Simulation summary

zirconium titanium vanadium nitride Zr2TiVN4 (I4/mmm, tetragonal) / DFT (PBEsol) (remark: not the ground state) / unit cell volume: 169.0 Å³ / number of formula units Z: 2
VMo3S4Se4 (P3m1, trigonal) / PBE+D3(BJ) / unit cell volume (Z = 1): 219.6 Å³ / volume per atom: 18.30 Å³